| crystal | symmetry | system | method | remark | result |
|---|---|---|---|---|---|
| La2Cu2Sn | Cmmm, No. 65 | - | GGA-PBEsol | - | crystal density 7.500 g/cm^3; mean distance to the closest neighbouring atom 2.802 Å; lattice parameter a 4.423 Å; unit-cell edge length b 14.04 Å; cell length c 3.734 Å; avg. NN distance at the La site (6 neighbors) 3.056 Å |
| Ba2SrFe2O6 | I4/mmm, No. 139 | T = 300 K | r2SCAN+U | - | frequency ω at which the normalized cumulative κ_L of 100 nm grains reaches 50% 73 cm⁻¹; frequency ω at which the normalized cumulative κ_L of 100 nm grains reaches 90% 332 cm⁻¹ |
| Ag2SiSe3 | P21/c, No. 14 | electron carriers | HSE06 with spin–orbit coupling | - | max. power factor/τ (Seebeck magnitude ≥ 100 μV/K, T = 900 K) 8.9 ×10¹⁰ W/(m K² s) |
| Ti12Cu3Ni | I4/mmm, No. 139 | - | LDA | doubtful: it includes the strain energy of another functional's geometry | E_f -0.08 eV per atom |
| Li2MnSiO4 | Pmn21 | - | r2SCAN+U | - | Li-projected mean phonon frequency 435 cm⁻¹; Mn-projected mean phonon frequency 198 cm⁻¹; Si-projected mean phonon frequency 580 cm⁻¹; O-projected mean phonon frequency 483 cm⁻¹ |
| BaHoAuTe3 | Cmcm, No. 63 | - | r2SCAN+rVV10 | - | average volume per atom 31.3 Å³/atom |
| MoAl5 | R-3c, No. 167 | Pt_Mo, 1-in-8 replacement | MACE-MPA-0 (machine-learned potential) | - | energy of substitution -0.15 eV |
| Na4MgNp3N8 | R-3m, No. 166 | - | r²SCAN | - | shortest Np–N distance 2.15 Å; shortest Mg–N distance 2.34 Å; shortest Na–N distance 2.53 Å |